r2SCAN run on Cu3HoPb2Sr2O8 (space group P21/c) finished: elastic constant (C46) = 0.0 GPa
r2SCAN run on V3LaO9 (space group P21/m) finished: elastic constant (C46) = -15.4 GPa